r²SCAN+rVV10 gives BeBrF (space group C2/c, monoclinic) a magnetic moment per formula unit of 0.00 μB.

PBE predicts that Ti3MnNi2Ge3 (space group Amm2, orthorhombic) (remark: another spin order may be lower) has a magnetic moment per formula unit of 1.16 μB.

r²SCAN gives Cu4SnP10 (space group R3m, rhombohedral) a magnetic moment per formula unit of 0.00 μB.

r²SCAN predicts that Pd2InAl (space group Fm-3m, cubic) has a magnetic moment per formula unit of 0.00 μB.

LAK gives NiCu9 (space group P-6m2, hexagonal) a magnetic moment per formula unit of 0.43 μB.

r²SCAN predicts that RaSrSnO4 (space group Aem2) has a magnetic moment per formula unit of 0.00 μB.

r²SCAN+U gives NiGaO3 (space group Pnma, orthorhombic) (remark: the magnetic order is undecided) a magnetic moment per formula unit of 0.33 μB.

r²SCAN gives Hf8Ni9Sn8 (space group F-43m) a magnetic moment per formula unit of 0.00 μB.

r²SCAN predicts that FeCo2 (space group P-3m1, trigonal) has a magnetic moment per formula unit of 6.7 μB.

revPBE gives RuRhPtNi (space group Pmmm, orthorhombic) a magnetic moment per formula unit of 0.00 μB.

PBEsol gives Ti4Mn3Ir (space group Pmmm) a magnetic moment per formula unit of 0.94 μB.

r²SCAN predicts that NaNbTeS (space group P-3m1, trigonal) has a magnetic moment per formula unit of 0.00 μB.